Simulation summary

Ni15SnSb4 (P4/mmm) by r²SCAN => Ni 3d contribution to N(EF) in states per eV per Ni atom 0.87, Sn 5s contribution to N(EF) in states per eV per Sn atom 0.018, Sn 5p contribution to N(EF) in states per eV per Sn atom 0.27, Sb 5s contribution to N(EF) in states per eV per Sb atom 0.019, Sb 5p contribution to N(EF) in states per eV per Sb atom 0.57